Computed values

Compound & Symmetry & Functional & Result \\
\hline
KAg2PTe4 & #121 & optPBE-vdW & cell volume 531.9 Å³; number of atoms in the cell 16 \\
NbTaScLaO$_8$ & P2, #3 & PBEsol & cell volume 151.0 Å³; number of formula units Z 1; volume per atom 12.58 Å³ \\
HfN & R$\bar{3}$m, #166 & PBEsol & cell volume (hexagonal axes) 205.6 Å³; number of formula units Z 9 \\
A15 Mo3Al & Pm-3n & MACE-MPA-0 (machine-learned potential) & cell volume (Z = 2) 122.6 Å³ \\